Computed values

Compound, Space group, System, Functional, Result
NiMnFeO₄, Imma, (1 1 0) facet, r²SCAN, surface ionization energy 4.96 eV
Ta2NbW3C4, Pm, -, PET-MAD-S 1.6 (machine-learned potential), transverse speed of sound in a polycrystal 3.110 km/s; elastic Debye temperature 449.3 K
Ba₄CeV₃O₁₂, Im3̄m, -, HSE06, sizes of the largest moments within atomic spheres (V) 0.79 μB
BaPt, P6₃/mmc, -, r2SCAN+rVV10, formation energy -0.86 eV/atom